Simulation summary

1. RbTl2WCl8 in P2/m: r2SCAN+U+rVV10 shifted to the HSE06 gap n(589 nm) at 47° from c 1.76, refractive index along the b axis at 589 nm 1.92, refractive index at 589 nm in a direction 26° from the a axis 2.07
2. α-lithium iodate: r2SCAN shifted to the HSE06 gap refractive index at 589 nm (E ⊥ c) 2.04, index of refraction for c-polarized light (589 nm) 1.81; vs expt.: refractive index = 1.8571 (α, single crystal, in the basal plane), refractive index = 1.7351 (at 632.8 nm, along c, 298 K)
3. Co2PdRhO6 in #146: r2SCAN+U shifted to the HSE06 gap refractive index at 589 nm (E ⊥ c) 4.69, index of refraction for c-polarized light (589 nm) 5.96
4. Na3Pb2US6 in #12: r2SCAN shifted to the HSE06 gap refractive index at 589 nm normal to the ab plane 2.51, refractive index along the b axis at 589 nm 2.83, refractive index n along [100] at λ = 589 nm 2.85
5. Dion–Jacobson RbPrNb2O7 in #74: r2SCAN shifted to the HSE06 gap refractive index n along [100] at λ = 589 nm 2.05, refractive index along the b axis at 589 nm 2.07, index of refraction for c-polarized light (589 nm) 2.07
6. Fe2VS4 in Cm: r2SCAN shifted to the HSE06 gap n (λ = 589 nm, E nearly ⊥ bc) 3.13, refractive index along the b axis at 589 nm 3.75, n(589 nm) at 4° from c 4.41
7. Na2UO4 in Pbam: r2SCAN shifted to the HSE06 gap refractive index n along [100] at λ = 589 nm 1.80, refractive index along the b axis at 589 nm 1.93, index of refraction for c-polarized light (589 nm) 2.03
8. Pb2GeS4 in #14: r2SCAN+rVV10 shifted to the HSE06 gap refractive index along the b axis at 589 nm 2.88, refractive index at 589 nm in a direction 6° from the a axis 2.93, n(589 nm) nearly ⊥ ab 3.08
9. PaO2Br in #63: r2SCAN+rVV10 shifted to the HSE06 gap refractive index n along [100] at λ = 589 nm 2.06, refractive index along the b axis at 589 nm 2.12, index of refraction for c-polarized light (589 nm) 2.21
10. Cs2TcCl2F4 in #12: r2SCAN+rVV10 shifted to the HSE06 gap n(589 nm) at 45° from c 1.63, refractive index along the b axis at 589 nm 1.66, refractive index at 589 nm in a direction 41° from the a axis 1.82
11. YAgTe2 in P3m1: r2SCAN+rVV10 shifted to the HSE06 gap refractive index at 589 nm (E ⊥ c) 3.44, index of refraction for c-polarized light (589 nm) 3.39
12. MgV4O10 in P-1: r2SCAN+U shifted to the HSE06 gap n(589 nm) at 21° from the b axis 1.99, n(589 nm) at 38° from c 2.09, n(589 nm) at 53° from c 2.23
13. Hg2PaBr4 in #12: r2SCAN+rVV10 shifted to the HSE06 gap refractive index at 589 nm in a direction 44° from the a axis 2.24, refractive index along the b axis at 589 nm 2.36, n(589 nm) at 35° from c 2.44
14. Rb2EuI4 in #55: r2SCAN+rVV10 shifted to the HSE06 gap refractive index n along [100] at λ = 589 nm 1.75, refractive index along the b axis at 589 nm 1.75, index of refraction for c-polarized light (589 nm) 1.77
15. lead titanium oxide (PbTiO3) in #148: r2SCAN shifted to the HSE06 gap+SOC refractive index at 589 nm (E ⊥ c) 2.34, index of refraction for c-polarized light (589 nm) 2.24; vs expt.: PbTiO3 (P4mm): refractive index = 2.5623 (at 1152 nm, along c, 298 K); PbTiO3 (tetragonal, P4mm): refractive index = 2.5715 (in the basal plane, 293 K)
16. LuCuO2 in #194: r2SCAN shifted to the HSE06 gap refractive index at 589 nm (E ⊥ c) 2.22, index of refraction for c-polarized light (589 nm) 2.03
17. BaSrHfZrO6 in #4: r2SCAN shifted to the HSE06 gap refractive index along the b axis at 589 nm 2.03, index of refraction for c-polarized light (589 nm) 2.03, refractive index n along [100] at λ = 589 nm 2.04
18. Pb2(CO3)F2 in #60: r2SCAN shifted to the HSE06 gap refractive index n along [100] at λ = 589 nm 1.99, refractive index along the b axis at 589 nm 1.99, index of refraction for c-polarized light (589 nm) 1.88
19. KBiMn2Cl8 in #2: r2SCAN+U+rVV10 shifted to the HSE06 gap n(589 nm) at 43° from the b axis 1.92, n(589 nm) at 33° from c 1.95, n(589 nm) at 48° from the b axis 1.97
20. C13H15NO2 in #2: r2SCAN+rVV10 shifted to the HSE06 gap n(589 nm) at 35° from the b axis 1.63, n(589 nm) at 55° from c 1.85, refractive index at 589 nm in a direction 31° from the a axis 2.02
21. RbReF6 in #166: r2SCAN shifted to the HSE06 gap refractive index at 589 nm (E ⊥ c) 1.45, index of refraction for c-polarized light (589 nm) 1.50
22. C8H12IN3 in #2: r2SCAN+rVV10 shifted to the HSE06 gap n(589 nm) at 29° from the b axis 1.67, n(589 nm) at 25° from c 1.73, refractive index at 589 nm in a direction 47° from the a axis 1.78
23. (NH4)3Ta2(NH)3Cl7 in #63: r2SCAN+rVV10 shifted to the HSE06 gap refractive index n along [100] at λ = 589 nm 1.92, refractive index along the b axis at 589 nm 2.00, index of refraction for c-polarized light (589 nm) 2.05
24. Sr2CoO4 in #14: r2SCAN+U shifted to the HSE06 gap n(589 nm) at 3° from c 2.08, n (λ = 589 nm, E nearly ⊥ bc) 2.16, n(589 nm) at 10° from the b axis 2.17
25. Li4Pa3S8 in C2: r2SCAN shifted to the HSE06 gap refractive index at 589 nm in a direction 27° from the a axis 2.19, n(589 nm) at 62° from c 2.52, refractive index along the b axis at 589 nm 2.64
26. Rb3Sc2UTe6 in C2/m: r2SCAN+rVV10 shifted to the HSE06 gap refractive index at 589 nm normal to the ab plane 2.48, refractive index n along [100] at λ = 589 nm 2.70, refractive index along the b axis at 589 nm 2.71
27. SrAg2SiSe2S2 in #5: r2SCAN shifted to the HSE06 gap refractive index at 589 nm in a direction 29° from the a axis 2.50, n(589 nm) at 12° from c 2.68, refractive index along the b axis at 589 nm 2.73
28. MgCd2ZnO4 in #74: r2SCAN shifted to the HSE06 gap refractive index n along [100] at λ = 589 nm 2.16, refractive index along the b axis at 589 nm 2.17, index of refraction for c-polarized light (589 nm) 2.17
29. MnPdAsO6 in #15: r2SCAN+U shifted to the HSE06 gap refractive index along the b axis at 589 nm 2.96, n(589 nm) at 38° from c 3.13, refractive index at 589 nm in a direction 36° from the a axis 3.21
30. C10H7N3O5Zn in #9: r2SCAN+rVV10 shifted to the HSE06 gap refractive index along the b axis at 589 nm 1.60, refractive index at 589 nm in a direction 27° from the a axis 1.92, n(589 nm) at 54° from c 1.99
31. Y2Sc4C3S3 in C2/c: r2SCAN shifted to the HSE06 gap refractive index along the b axis at 589 nm 3.42, refractive index n along [100] at λ = 589 nm 3.42, refractive index at 589 nm normal to the ab plane 3.78
32. Cr3RhS6 in R-3: r2SCAN shifted to the HSE06 gap refractive index at 589 nm (E ⊥ c) 3.62, index of refraction for c-polarized light (589 nm) 3.63